First-principles data

[GGA-PBEsol] SrCd2Ge2 (space group I4/mmm): unit cell volume = 231.5 Å³, number of atoms in the cell = 10
[HSE] LaMnSi (space group Pnma): cell volume = 273.5 Å³, number of atoms in the cell = 12